the xenotime-type holmium orthoarsenate (100) surface was studied in the study of adsorption in HSE06+D4 (starting from r2SCAN's structures), where its H adsorption energy (HSE06+D4) equals 0.74 eV.
Within the study of adsorption in HSE06+D4 (starting from r2SCAN's structures), the BCoTm (001) surface (P4/nmm) is found to have a H adsorption energy (HSE06+D4) of -0.84 eV, a N adsorption energy (HSE06+D4) of -2.69 eV and a HSE06+D4 adsorption energy difference (H minus N) of 1.85 eV.
Within the study of adsorption in HSE06+D4 (starting from r2SCAN's structures), the Mn₅Ti₄V₃ (011) surface (Amm2) (remark: on one of two sides that nearly tie) is found to have a H adsorption energy (HSE06+D4) of -1.08 eV, an adsorption energy E_ads of OH calculated using HSE06 with the D4 dispersion correction of -2.16 eV and a difference in adsorption energies (H minus OH) at the HSE06-D4 level of 1.08 eV.
the Mg₂O₃Zn (130) surface (Immm) was studied in the study of adsorption in HSE06+D4 (starting from r2SCAN's structures), where its H adsorption energy (HSE06+D4) equals 1.37 eV.